* CdSnSTe [Cm]: hybrid DFT (HSE06) unit cell volume (Z = 4) 505.4 Å³, volume per atom 31.59 Å³
* CaSn₂Cl₆ [Amm2]: r2SCAN+rVV10 unit cell volume (36 atoms) 899.3 Å³, volume per atom 24.98 Å³
* CeNiSn [P6₃/mmc]: PET-OMat-S (machine-learned potential) unit cell volume 132.4 Å³, number of formula units Z 2
* InGaAl2O6 [R3]: RPBE+D3 unit cell volume (hexagonal axes) 301.8 Å³, number of formula units Z 3
* HfCrC2 [P4/mmm]: DFT (PBEsol) (remark: not the ground state) unit cell volume 42.15 Å³, number of formula units Z 1
* Y₂S₃ [Pnma]: MACE-MPA-0 (machine-learned potential) unit cell volume 437.2 Å³, number of atoms in the cell 20, volume per atom 21.86 Å³
* YBiO₂Te [P2₁/m]: MACE-MPA-0 (machine-learned potential) unit cell volume 216.9 Å³, number of atoms in the cell 10
* AuSbF₂ [P1]: r2SCAN+rVV10 unit cell volume (72 atoms) 1275 Å³
* MnBO₃ [R-3]: r2SCAN+U unit cell volume (hexagonal axes) 275.1 Å³, number of formula units Z 6
* Sr₄AuSn [C2/c]: DFT (r2SCAN) unit cell volume 947.0 Å³, number of formula units Z 4
* TiMo2Pt [F-43m]: DFT (LDA) unit cell volume (Z = 4) 239.6 Å³, volume per atom 14.97 Å³
* Hf3Zn [P4/mmm]: PET-OMat-S (machine-learned potential) unit cell volume (Z = 1) 81.51 Å³
* AgAsBr₄ [R-3m]: PBE+D3(BJ) unit cell volume (hexagonal axes) 464.7 Å³, number of formula units Z 3
* Sr2Al2Ge2Te [R-3m]: DFT (r2SCAN) unit cell volume (hexagonal axes) 564.1 Å³, number of formula units Z 3
* Ba3Ta2Se9 [P21/c]: DFT (PBEsol) unit cell volume 1547 Å³, number of formula units Z 4, volume per atom 27.62 Å³
* TaMnIr₆ [P4/mmm]: DFT (r2SCAN) (remark: doubtful) unit cell volume 116.1 Å³, number of formula units Z 1